{"formula": "ZnCu", "sg": "P4mm, No. 99", "xc": "PBEsol", "cell volume (Z = 3) [Å³]": 73.91}
{"formula": "Eu2(HPO3)3", "sg": "P-1, No. 2", "xc": "r²SCAN", "cell volume [Å³]": 448.8, "number of formula units Z": 2}
{"formula": "GdSiBr", "sg": "P-3m1, No. 164", "xc": "r²SCAN+rVV10", "cell volume [Å³]": 149.4, "number of atoms in the cell": 6, "volume per atom [Å³]": 24.90}
{"formula": "RbCrSnSe4", "sg": "P1, No. 1", "xc": "MACE-MPA-0 (machine-learned potential)", "cell volume [Å³]": 211.3, "number of formula units Z": 1}
{"formula": "Sr2ZnMoO6", "sg": "I4/m", "xc": "r²SCANh", "cell volume (20 atoms) [Å³]": 246.4}
{"formula": "NaMnO2", "sg": "P-1, No. 2", "xc": "PBEsol", "cell volume [Å³]": 42.93, "number of atoms in the cell": 4}
{"formula": "LaYIn2", "sg": "Fm-3m, No. 225", "xc": "r²SCAN", "cell volume (Z = 4) [Å³]": 459.8}
{"formula": "CaNi2AgZn2", "sg": "P-3m1, No. 164", "xc": "PBEsol", "cell volume [Å³]": 96.92, "number of formula units Z": 1, "volume per atom [Å³]": 16.15}